According to SevenNet-l3i5 (machine-learned potential), tetragonal PtCoFeMn (I-4m2) (remark: not the ground state; doubtful: it relaxed to a cell whose proportions differ from the given one's by over 8%; without LO-TO splitting) has a highest zone-center phonon frequency of 241 cm⁻¹.
According to r2SCAN+U+rVV10, monoclinic TiGe2F8 (C2/m) (remark: has imaginary modes; without LO-TO splitting) has a highest zone-center phonon frequency of 598 cm⁻¹.